First-principles data

vdW-DF-cx run on Ge1 Sb4 Se7 (P-3m1) finished: net magnetic moment per formula unit = 0.00 μB
HSE12s run on Bi2 La4 Sb2 Ti1 Zr3 (C2) (remark: another spin order may be lower) finished: net magnetic moment per formula unit = 2.45 μB
r2SCAN+rVV10 run on Bi2 Li2 Na1 Pu1 (P-3m1) finished: net magnetic moment per formula unit = 0.00 μB
r2SCAN+rVV10 run on Ir1 Ru1 Se6 Ta1 (P-1) finished: net magnetic moment per formula unit = 0.00 μB
r2SCAN+rVV10 run on ZnAlSbTe (Pmn21) finished: net magnetic moment per formula unit = 0.00 μB
vdW-DF-cx run on CuZnTaSe4 (I222) finished: net magnetic moment per formula unit = 0.00 μB
r2SCAN meta-GGA run on Al2 Co1 Ir2 (I4/mmm) (remark: another spin order may be lower) finished: net magnetic moment per formula unit = 3.03 μB
r2SCAN meta-GGA run on Sc2Ru3Co (R-3m) finished: net magnetic moment per formula unit = 0.91 μB
r2SCAN+rVV10 run on Ba2 Bi2 Y1 (Ibam) finished: net magnetic moment per formula unit = 0.00 μB
r2SCAN meta-GGA run on Ta4V3 (P6/mmm) finished: net magnetic moment per formula unit = 0.00 μB
DFT-LDA run on Ni3Cu (Pmm2) finished: net magnetic moment per formula unit = 1.35 μB
r2SCAN meta-GGA run on Hf7Co2Sn2 (Imm2) finished: net magnetic moment per formula unit = 0.00 μB
N12 run on Co3CuNi2 (P3m1) (remark: another spin order may be lower) finished: net magnetic moment per formula unit = 5.65 μB
HSE06 hybrid DFT run on O5 Sn1 Zr2 (Pca21) finished: net magnetic moment per formula unit = 0.00 μB
r2SCAN meta-GGA run on C2 Ir2 Ti3 (R-3m) finished: net magnetic moment per formula unit = 0.00 μB
HSE06 hybrid DFT run on Al1 Pd2 V1 (Fm-3m) (remark: not the ground state) finished: net magnetic moment per formula unit = 2.48 μB